Computed values

r2SCAN+rVV10 predicts that CaAl2Si2-type BaCd2As2 has a formation energy of -0.8 eV atom⁻¹. SCAN gives SrY2Se4 (P2/m, #10) a formation energy of -2.2 eV atom⁻¹. r2SCAN meta-GGA gives CoPd4Zn5 (P4/mmm, #123) a formation energy of -0.5 eV atom⁻¹. r2SCAN meta-GGA predicts that AlGe (Cm, #8) has a formation energy of 0.1 eV atom⁻¹. optB86b-vdW gives europium diselenide (I4/mcm, #140) a formation energy of -1.4 eV atom⁻¹. r2SCAN meta-GGA predicts that K4PbPu3O12 (Im-3m, #229) has a formation energy of -2.4 eV atom⁻¹. MS-B86bl gives GaB5N4P2 (P-6m2, #187) (remark: doubtful: it includes the strain energy of another functional's geometry) a formation energy of 0.2 eV atom⁻¹. AM05 gives AlPtS2 (R-3m, #166) a formation energy of -0.5 eV atom⁻¹. DFT (PBEsol) predicts that Sr4Sb2O (I4mm, #107) has a formation energy of -1.6 eV atom⁻¹. r2SCAN+U gives barium chromate(V) (R-3m, #166) a formation energy of -2.7 eV atom⁻¹. r2SCAN+rVV10 gives AlCr2Te4 (Fd-3m) a formation energy of -0.4 eV atom⁻¹. HSEsol gives PbBi2S4 (Pnma, #62) a formation energy of -0.4 eV atom⁻¹. DFT (PBEsol) gives Ba2CaMoO6 (I4/m) a formation energy of -2.8 eV atom⁻¹. PET-MAD-S 1.6 (machine-learned potential) gives AlB4P3As2 (R3m, #160) a formation energy of -0.2 eV atom⁻¹. HSE06 hybrid DFT gives ScAl2Si2 (P-3m1, #164) (remark: doubtful: it includes the strain energy of another functional's geometry) a formation energy of -0.3 eV atom⁻¹. r2SCAN meta-GGA predicts that Ag3In (Pmm2, #25) has a formation energy of 0.0 eV atom⁻¹.